DFT results

[r2SCAN with HSE06 band edges] Na5Nd4Si4O16F in I-4, Al on Si's site: number of unpaired electrons per defect of charge 0 = 1, number of unpaired electrons per defect of charge -1 = 0.00
[optPBE-vdW] KZnSb (potassium zinc antimonide) in No. 187: calculated band gap = 0.3 eV
[r2SCAN with HSE06 band edges] magnesium metaphosphate in No. 15, Cu substituting for Mg, 4c lattice site at (0.25, 0.25, 0) in reduced coordinates: photoluminescence linewidth at room temperature for recombination of a valence-band hole with the defect in charge state -1 = 0.73 eV
[r²SCAN] YFePdSi2 (yttrium iron palladium silicide) in No. 119: atomic volume = 16 Å^3/atom
[r2SCAN+rVV10] C16H23NO8 in No. 1: second-order elastic constant C44 = 3.8 GPa, second-order elastic constant C55 = 7.8 GPa, second-order elastic constant C66 = 8.9 GPa, second-order elastic constant C14 = -1.1 GPa, second-order elastic constant C15 = -2.2 GPa, second-order elastic constant C16 = 2.3 GPa
[r²SCAN] intermetallic Y11Sn10 in No. 139, neutral Y vacancy, Wyckoff 16n, x = 0, y = 0.33, z = 0.4, yttrium-rich growth: formation energy without structural relaxation = 2.54 eV
[r2SCAN with HSE06 band edges] barium hexafluorosilicate in No. 166, Cr substituting for Si: spectral width of the emission at room temperature (e⁻ capture, initial q = 0) = 0.77 eV
[DD-r2SCANH with spin-orbit coupling] InGa2N3 (indium gallium nitride) in No. 36: offset of the lowest direct gap above the band gap computed with DD-r²SCANH = 0.00 eV